Computed values

formula  symmetry  method  result
K7Ni2O8  P1  r²SCAN  D_calc 2.61 g/cm^3; signed distance to the hull of all other phases (positive above) 57 meV/atom; cohesion energy 3.48 eV per atom; density of states at the Fermi energy 0.48 per eV per atom
LuHfN  P3m1  r²SCAN  D_calc 12.18 g/cm^3; cohesion energy 6.47 eV per atom; density of states at the Fermi energy 0.43 per eV per atom
Zr3GeO8  I-42m  GGA-PBE  D_calc 5.84 g/cm^3; signed distance to the hull of all other phases (positive above) 3 meV/atom; cohesion energy 6.91 eV per atom
Ca2Ni3Ga  R-3m  r²SCAN  D_calc 5.61 g/cm^3; signed distance to the hull of all other phases (positive above) 30 meV/atom; cohesion energy 3.77 eV per atom; density of states at the Fermi energy 0.51 per eV per atom
Th3WN6  P1  r²SCAN  D_calc 10.73 g/cm^3; signed distance to the hull of all other phases (positive above) 288 meV/atom; cohesion energy 6.82 eV per atom
KMgP  P4/nmm  r²SCAN  D_calc 2.10 g/cm^3; signed distance to the hull of all other phases (positive above) -168 meV/atom; cohesion energy 2.80 eV per atom
Ti4TaNb2Hg  I4/mmm  r²SCAN  D_calc 9.03 g/cm^3; signed distance to the hull of all other phases (positive above) 122 meV/atom; cohesion energy 4.95 eV per atom; density of states at the Fermi energy 1.30 per eV per atom
tungsten tetrabromide oxide  I4  r2SCAN+rVV10  D_calc 5.50 g/cm^3; signed distance to the hull of all other phases (positive above) -31 meV/atom; cohesion energy 3.86 eV per atom
Sc2Br3Cl3  R3  r2SCAN+D4  D_calc 3.18 g/cm^3; signed distance to the hull of all other phases (positive above) 4 meV/atom
CaPd3Al2  P6/mmm  r²SCAN  D_calc 6.45 g/cm^3; signed distance to the hull of all other phases (positive above) -20 meV/atom; cohesion energy 4.47 eV per atom; density of states at the Fermi energy 0.23 per eV per atom
TlAgF6  P42/m  r²SCAN  D_calc 4.90 g/cm^3; signed distance to the hull of all other phases (positive above) 40 meV/atom; cohesion energy 2.82 eV per atom
CrPt3Zn2  P4/mmm  GGA-PBE  D_calc 14.65 g/cm^3; signed distance to the hull of all other phases (positive above) 16 meV/atom; cohesion energy 4.29 eV per atom; density of states at the Fermi energy 0.43 per eV per atom